First-principles data

| Compound | Symmetry | Method | Remark | Result |
|---|---|---|---|---|
| rammelsbergite (NiAs2) | Pnnm | GGA-PBEsol | - | conventional cell volume (6 atoms) 95.73 Å³ |
| bismuth selenide Bi3Se4 | R-3m | r2SCAN+rVV10 | - | conventional cell volume (hexagonal axes) 610.7 Å³; number of atoms in the cell 21 |
| titanium oxide Ti8O13 | R-3 | r²SCAN | - | conventional cell volume (hexagonal axes, Z = 3) 721.3 Å³ |
| SrInSiH | P3m1 | HSE | - | conventional cell volume (4 atoms) 85.76 Å³ |
| Mg2Si | Fm-3m | r²SCAN | - | conventional cell volume 254.5 Å³; number of formula units Z 4 |
| NiPO4 | P3121 | GGA-PBE | - | conventional cell volume 248.0 Å³; number of formula units Z 3 |
| Re2BeB | Cmcm | r²SCAN | - | conventional cell volume (Z = 4) 171.7 Å³ |
| LaPt5 intermetallic | Cmmm | SevenNet-l3i5 (machine-learned potential) | - | conventional cell volume (12 atoms) 229.4 Å³; volume per atom 19.11 Å³ |
| BaSrZr2As4O16 | C2/m | r²SCAN | - | conventional cell volume 746.0 Å³; number of formula units Z 2 |
| NaBaSrO6I | F-43m | LDA | - | conventional cell volume (Z = 4) 543.8 Å³ |
| LiCa2SbO | P4/mmm | rMS-RPBEl | - | conventional cell volume 103.5 Å³; number of atoms in the cell 5; volume per atom 20.71 Å³ |
| TiV3(PO4)6 | R3 | r2SCAN+U | - | conventional cell volume (hexagonal axes) 1304 Å³; number of formula units Z 3 |
| Y6Zn4AlGa | C2/m | r2SCAN+SOC | - | conventional cell volume 548.0 Å³; number of formula units Z 2 |
| Ta3CoAu2Zn6 intermetallic | Cmmm | r²SCAN | not the ground state | conventional cell volume (24 atoms) 363.8 Å³ |
| B4N3As | Pmm2 | MACE-MPA-0 (machine-learned potential) | - | conventional cell volume (8 atoms) 61.83 Å³ |
| calcite-type FeBO3 | R-3c | revPBE+D3 | D3 may have made this false | conventional cell volume (hexagonal axes, 30 atoms) 276.0 Å³; volume per atom 9.200 Å³ |
| Ag2CuGeS4 | I-4 | r²SCAN | - | conventional cell volume (Z = 2) 332.0 Å³ |
| Cd6TeS4Se | Cm | GGA-PBEsol | - | conventional cell volume (Z = 2) 639.3 Å³ |
| indium gallium antimonide In4GaSb5 | Cm | GGA-PBE | - | conventional cell volume 696.1 Å³; number of formula units Z 2; volume per atom 34.81 Å³ |
| K4ZnSeS2 | P21 | HSE | - | conventional cell volume 481.4 Å³; number of formula units Z 2; volume per atom 30.09 Å³ |
| cesium mercury aluminum fluoride CsHgAlF6 | P312 | r²SCAN | - | conventional cell volume 171.9 Å³; number of atoms in the cell 9 |
| zinc indium gallium sulfide Zn5In4Ga4S17 | I-4 | r2SCAN+rVV10 | - | conventional cell volume 1318 Å³; number of atoms in the cell 60 |
| Na2ZnGeSe4 | I-4 | r2SCAN+rVV10 | - | conventional cell volume (Z = 2) 410.6 Å³ |
| Ba2CaMoO6 | Fm-3m | PET-OMAD-S (machine-learned potential) | - | conventional cell volume 582.0 Å³; number of atoms in the cell 40 |
| Y3ScSi4O14 | P2 | r²SCAN | - | conventional cell volume (22 atoms) 277.4 Å³ |
| potassium silver phosphide K3Ag3P2 | R-3m | GGA-PBEsol | - | conventional cell volume (hexagonal axes, 24 atoms) 615.3 Å³ |
| Fe5W3 intermetallic | R32 | r2SCAN+rVV10 | - | conventional cell volume (hexagonal axes) 312.0 Å³; number of atoms in the cell 24; volume per atom 13.00 Å³ |
| potassium rubidium silver selenide KRb3Ag4Se4 | I4mm | r2SCANh | - | conventional cell volume 665.8 Å³; number of formula units Z 2 |
| Tl4Sr8AuNb11O40 | P4/m | r²SCAN | - | conventional cell volume (Z = 1) 933.8 Å³ |
| SrPdPtIn intermetallic | R3m | r²SCAN | - | conventional cell volume (hexagonal axes, Z = 3) 287.4 Å³ |
| calcium bismuth oxide CaBi2O5 | Pbca | r²SCAN | - | conventional cell volume (64 atoms) 983.0 Å³; volume per atom 15.36 Å³ |
| nickel aluminum antimonide Ni5Al4Sb2 | P-3m1 | r²SCAN | - | conventional cell volume 171.7 Å³; number of formula units Z 1 |